At the HSE06+D3 level, monoclinic LaAlCl6 (No. 5) (remark: doubtful: two programs disagree under rev-vdW-DF2) shows a calculated direct band gap of 5.855 eV.

According to DFT-HSE06, monoclinic La2YIn3Se6 (No. 12) has a calculated E_gap of 1.5 eV.

According to r2SCAN+rVV10, a (201) slab of orthorhombic BaGa2Sb2 (No. 62) (top layer Sb, then Ba and Ga) has an average surface stress (f_xx + f_yy)/2 (positive in tension) of 0.9 N/m.

At the DFT-r2SCAN level, Li2LaInO4 (I-42m) shows an energy separation between the two highest valence bands of 0.00 eV.

According to BEEF-vdW, trigonal ZrHfAlC (No. 164) has a volume of 17 Å³/atom.

According to DFT-r2SCAN, tetragonal MgWPd6 (No. 123) (remark: metallic, and in good metals electrons carry most of the heat) has a κ_el at room temperature from the Wiedemann–Franz relation of 19 W/m-K, a K/μ of 2.11, a longitudinal sound velocity of 5.03 km s⁻¹, a shear sound velocity of 2.71 km s⁻¹, an average sound velocity of 3.03 km s⁻¹, a characteristic Debye temperature Θ of 365 K and a theoretical minimum κ_L of 0.96 W/m-K.

According to PET-MAD-S 1.6 (machine-learned potential), orthorhombic Sc3RhGaAl2SnGe (No. 46) has a VRH shear modulus G of 57.78 GPa, an aggregate Young's modulus Y (VRH) of 143.6 GPa, a highest Γ-point phonon frequency of the simulation cell of 369.6 1/cm, an energy relative to the Pm ordering of 1.386 meV atom⁻¹, a Hill-averaged Poisson ratio of 0.243 and a longitudinal sound velocity v_l (polycrystalline) of 5.533 km s⁻¹.

At the r2SCAN with HSE06 band edges level, La on Sr's site in Sr2MgTeO6 (C2/m) (in the growth that favours it most) (remark: further charges may be stable) shows a formation energy at the VBM for charge state +1 of -2.85 eV and a formation energy at the VBM for charge state -1 of 5.91 eV.

According to DFT-r2SCAN, CdGeN2 (I-42d) has a theoretical density of 6.76 g/cc, an energy relative to competing phases of 10 meV atom⁻¹ and an atomization energy per atom of 3.71 eV atom⁻¹.

At the r2SCAN+rVV10 with HSE06 band edges level, Ge on Pd's site in PdGeO4 (C2/m) (in equilibrium with the phases into which the crystal would decompose) shows a defect formation energy at mid-gap of 0.54 eV.

At the DFT-r2SCAN level, Ba3Pt on amorphous Al2O3 (remark: a learned potential made the glass) shows a Φ_m,vac (separated metal slab) of 2.27 eV.

At the DFT-HSE06 level, orthorhombic Cs2GaSb2 (No. 62) shows a calculated E_gap of 1.5 eV.

At the DFT-r2SCAN level, Gd2O3 (Ia-3) (at 600 K) shows a median heat-carrier MFP of 57 nm, a median group velocity v_g of the heat carriers of 2.6 km s⁻¹ and a median τ of heat-carrying phonons of 20 ps.

According to HISS, a (110) slab of tetragonal Rh4Cu (No. 87) (t_film = 12.6 Å) has a calculated E_gap of 0.0 eV.

According to r2SCAN with HSE06 band edges, chlorine substituting for oxygen in triclinic NaPO3 (No. 2) (2i Wyckoff site with reduced coordinates (0.13, 0.73, 0.51)) has a PL FWHM (300 K, hole capture, initial charge -1) of 0.88 eV.

According to r2SCAN+rVV10, MgSnTe2 (R-3m) has an interband absorption onset energy of 1.47 eV, an α_s (opaque sample) of 54 %, a visible light transmission (VLT) through a 10 nm film of 17 %, a width of the hyperbolic frequency range of 0.00 eV and an average interband ε₂ between 800 and 2500 nm of 0.26.

According to DFT-r2SCAN, a (112) slab of monoclinic V8WGe (No. 10) has a WF of 4.7 eV.

According to DFT-r2SCAN, orthorhombic LaYPd4 (No. 63) has a color coordinate L* of 73, a CIE a* of 0.00, a colour coordinate b* of -1 and a C* (CIELAB color) of 1.

According to DFT-r2SCAN, trigonal SrPt2O6 (No. 162) has a centroid of the phonon DOS of 354 1/cm, a Debye temperature from the first moment of the phonon density of states of 680 K, a largest phonon DOS gap of 141 1/cm, an E_ZPE of 65.9 meV atom⁻¹ and a c_V(298 K) of 0.297 kJ/(kg K).

At the r2SCAN+rVV10 level, a-Si0.873N0.127:H (37 at.% H, 2.264 g/cc) (remark: a learned potential made the glass) shows a Cahill-Pohl lower limit to the thermal conductivity at room temperature of 1.3 W/m-K, a glass-limit thermal conductivity from Cahill's formula for T ≫ Θ_D of 1.6 W/m-K, a longitudinal speed of sound of 7.37 km s⁻¹ and a transverse sound speed c_T of 4.04 km s⁻¹.

According to r2SCAN and HSE06, lammerite (Cu3(AsO4)2) (P21/c) has a static relative permittivity of 10.

At the DFT-r2SCAN level, orthorhombic La2Co2Ga (No. 71) shows a plasma frequency of 1.90 eV, a r.m.s. Fermi speed of 2.02 ×10⁵ m/s, a ρ_0 × λ of 29.6 ×10⁻¹⁶ Ω m², a smallest intraband plasma frequency of 1.87 eV, a largest principal plasma frequency of 1.94 eV and a ρ × λ (best axis) of 28.4 ×10⁻¹⁶ Ω m².

At the DFT-r2SCAN level, Sc3RuC4 on GaP(001) shows a γ_int of -0.25 J/m2.

According to DFT-HSE06, monoclinic BiMo2O7(O3) (No. 11) has a calculated bandgap in the monolayer limit of 3.39 eV.

According to DFT (LDA), Ru3CuNiAl5 (Pm) has a density of electronic states g(E) within roughly 0.4 eV on either side of the Fermi level of 0.291 states/eV per atom.

At the r2SCAN+rVV10 with HSE06 band edges level, the Zn(0001)/1L WSe2 junction (remark: this method failed a lab check: a barrier's change between two contacts, against spectra) shows an n-type SBH of 0.767 eV and a p-type SBH of 0.982 eV.

At the DFT-r2SCAN level, tetragonal Y2Pd4GaSi3 (No. 115) shows a 4d orbital population per Y atom (occupied states) of 2.0, a centre of gravity of the occupied Y 4d states with respect to the Fermi energy of -2.52 eV, a 4d orbital population per Pd atom (occupied states) of 9.2, a centre of gravity of the occupied Pd 4d states with respect to the Fermi energy of -4.09 eV, a 4s orbital population per Ga atom (occupied states) of 1.1 and a centre of gravity of the occupied Ga 4s states with respect to the Fermi energy of -7.07 eV.

At the r2SCAN+rVV10 level, monoclinic Li3Ba2USe6 (No. 12) shows a m*_DOS (electrons) of 12 m_e, an effective density of states for electrons at room temperature of 1.1e+21 per cm³, an energy difference from the first conduction band to the next with the same spin of 0.00 eV, an effective hole mass for density of states calculations of 23 m_e, an effective density of states for holes at room temperature of 2.7e+21 per cm³ and an E(VB) − E(VB−1) in the spin channel of the valence-band maximum of 0.04 eV.

At the DFT-r2SCAN level, LaCoPO (P4/nmm) shows a C_abs/V of a small sphere in water (400–700 nm) of 19 μm²/μm³ and a C_abs/V of a small sphere in water (700–1350 nm) of 7.4 μm²/μm³.

According to SevenNet-l3i5 (machine-learned potential), SnGe4 (I41/a) has a lowest Γ-point phonon frequency excluding acoustic modes (imaginary reported as negative) of 64.97 1/cm.

At the DFT-r2SCAN level, tetragonal Ti2Fe5GaB2 (No. 127) shows an electronic DOS at the Fermi energy of 0.62 per eV per atom.

According to DFT-r2SCAN, B2 ZrRu (No. 221) has a C11 of 363 GPa, a C12 of 108 GPa and a C44 of 69.3 GPa.